Computed values

Calculations on the Y-Cu-Ag compound Y2CuAg (P4/mmm, #123) with r2SCAN meta-GGA yield a product of resistivity and electron mean free path along the least favourable axis of 15.1 ×10⁻¹⁶ Ω m².
Calculations on GeRu5Si2Zr2 (P4/mbm, #127) with r2SCAN meta-GGA yield a product of resistivity and electron mean free path along the least favourable axis of 95.1 ×10⁻¹⁶ Ω m².
With r2SCAN meta-GGA, we obtain for CaScIrO6 (calcium scandium iridium oxide) (P-31c, #163) a product of resistivity and electron mean free path along the least favourable axis of 70.2 ×10⁻¹⁶ Ω m² and a charge-current spin polarization Pj of 100 %.
With r2SCAN meta-GGA, we obtain for the Sr-Rh-Zn compound SrRhZn2 (Cmcm, #63) a product of resistivity and electron mean free path along the least favourable axis of 33.6 ×10⁻¹⁶ Ω m².
With r²SCAN+rVV10, we obtain for the Ca-Sn-Bi compound CaSnBi (Cmcm, #63) a product of resistivity and electron mean free path along the least favourable axis of 16.3 ×10⁻¹⁶ Ω m².
Calculations on the Sr-Pt-Ga compound Sr2PtGa3 (P-6m2, #187) with r2SCAN meta-GGA yield a product of resistivity and electron mean free path along the least favourable axis of 35.7 ×10⁻¹⁶ Ω m².
Calculations on the La-Mg-Ag-In compound LaMg2Ag2In2 (R-3m, #166) with r2SCAN meta-GGA yield a product of resistivity and electron mean free path along the least favourable axis of 21.2 ×10⁻¹⁶ Ω m².
With r2SCAN meta-GGA, we obtain for Y3Ni2Ge4 (yttrium nickel germanide) (C2/m, #12) a product of resistivity and electron mean free path along the least favourable axis of 44.6 ×10⁻¹⁶ Ω m².
With r2SCAN meta-GGA, we obtain for Ti2Pd9Pt (P4/mmm) a product of resistivity and electron mean free path along the least favourable axis of 35.3 ×10⁻¹⁶ Ω m².
Calculations on La3RhPt2In3 (P-62m) with r2SCAN meta-GGA yield a product of resistivity and electron mean free path along the least favourable axis of 19.5 ×10⁻¹⁶ Ω m².
With r2SCAN meta-GGA, we obtain for the Sc-Cu-Au-Zn compound ScCuAu4Zn2 (R-3m, #166) a product of resistivity and electron mean free path along the least favourable axis of 22.8 ×10⁻¹⁶ Ω m².
Calculations on the Nb-Ru-Zn compound Nb3Ru4Zn (I4/mmm, #139) with r2SCAN meta-GGA yield a product of resistivity and electron mean free path along the least favourable axis of 49.3 ×10⁻¹⁶ Ω m².
Calculations on In3SnBi4 (C2/m) with r²SCAN+rVV10 yield a product of resistivity and electron mean free path along the least favourable axis of 20.2 ×10⁻¹⁶ Ω m².
Calculations on Y3CuZn2 (Cmmm) with r2SCAN meta-GGA yield a product of resistivity and electron mean free path along the least favourable axis of 14.7 ×10⁻¹⁶ Ω m².
Calculations on ScNi3Si2 (C2/m) with r2SCAN meta-GGA yield a product of resistivity and electron mean free path along the least favourable axis of 25.9 ×10⁻¹⁶ Ω m² and a charge-current spin polarization Pj of 4 %.
Calculations on CaRuBN (P4/nmm) with r2SCAN meta-GGA yield a product of resistivity and electron mean free path along the least favourable axis of 239 ×10⁻¹⁶ Ω m² and a charge-current spin polarization Pj of 14 %.
With r2SCAN meta-GGA, we obtain for the Sr-Ca-Zn compound SrCa4Zn2 (P2_1/m, #11) a product of resistivity and electron mean free path along the least favourable axis of 39.5 ×10⁻¹⁶ Ω m² and a charge-current spin polarization Pj of -40 %.
Calculations on FeNi5Pd12 (Cmmm) with r2SCAN meta-GGA yield a product of resistivity and electron mean free path along the least favourable axis of 11.6 ×10⁻¹⁶ Ω m² and a charge-current spin polarization Pj of 44 %.
Calculations on CCl12Sc7 (R3, #146) with r2SCAN meta-GGA yield a product of resistivity and electron mean free path along the least favourable axis of 162 ×10⁻¹⁶ Ω m² and a charge-current spin polarization Pj of -100 %.
Calculations on HfAs2 (hafnium arsenide) (Pnma, #62) with r2SCAN meta-GGA yield a product of resistivity and electron mean free path along the least favourable axis of 174 ×10⁻¹⁶ Ω m².
With r2SCAN meta-GGA, we obtain for NiB (I41/amd) a product of resistivity and electron mean free path along the least favourable axis of 12.0 ×10⁻¹⁶ Ω m².
Calculations on N2Sc3Si (P6_3/mmc, #194) with r2SCAN meta-GGA yield a product of resistivity and electron mean free path along the least favourable axis of 108 ×10⁻¹⁶ Ω m².
Calculations on Bi2CuMnSe5 (bismuth copper manganese selenide) (Cmc2_1, #36) with r²SCAN+rVV10 yield a product of resistivity and electron mean free path along the least favourable axis of 104 ×10⁻¹⁶ Ω m² and a charge-current spin polarization Pj of 100 %.
With r2SCAN meta-GGA, we obtain for Ni10SnP3 (P-3m1) a product of resistivity and electron mean free path along the least favourable axis of 59.8 ×10⁻¹⁶ Ω m².
Calculations on CrCoP (chromium cobalt phosphide) (P-62m, #189) with r2SCAN meta-GGA yield a product of resistivity and electron mean free path along the least favourable axis of 33.9 ×10⁻¹⁶ Ω m².
With r2SCAN meta-GGA, we obtain for Ir2ZnGe (P4/mmm) a product of resistivity and electron mean free path along the least favourable axis of 18.9 ×10⁻¹⁶ Ω m².
With r2SCAN meta-GGA, we obtain for the Zr-In compound ZrIn3 (I4/mmm, #139) a product of resistivity and electron mean free path along the least favourable axis of 19.4 ×10⁻¹⁶ Ω m².
With r2SCAN meta-GGA, we obtain for Ti2ZnO (titanium zinc oxide) (Cmcm, #63) a product of resistivity and electron mean free path along the least favourable axis of 85.5 ×10⁻¹⁶ Ω m².
Calculations on Ba2MnGaSe5 (barium manganese gallium selenide) (Cmc2_1, #36) with r²SCAN+rVV10 yield a product of resistivity and electron mean free path along the least favourable axis of 349 ×10⁻¹⁶ Ω m² and a charge-current spin polarization Pj of 100 %.
Calculations on the Hf-Fe-Al compound Hf2Fe2Al (Immm, #71) with r2SCAN meta-GGA yield a product of resistivity and electron mean free path along the least favourable axis of 38.9 ×10⁻¹⁶ Ω m².
With r2SCAN meta-GGA, we obtain for the Zr-Zn-Ga compound Zr4ZnGa (I422, #97) a product of resistivity and electron mean free path along the least favourable axis of 30.7 ×10⁻¹⁶ Ω m².
Calculations on Ti5ZnSb3 (titanium zinc antimonide) (P6_3/mcm, #193) with r2SCAN meta-GGA yield a product of resistivity and electron mean free path along the least favourable axis of 29.0 ×10⁻¹⁶ Ω m².